{"compound": "TiPdAuIn", "space_group": "F-43m, no. 216", "method": "r²SCAN", "electronic density of states N(E_F) with SO coupling [per eV per atom]": 0.57}
{"compound": "MnSc2Se4", "space_group": "C2/m, no. 12", "method": "r²SCAN", "remark": "without LO-TO splitting", "highest Γ-point phonon frequency [cm⁻¹]": 292}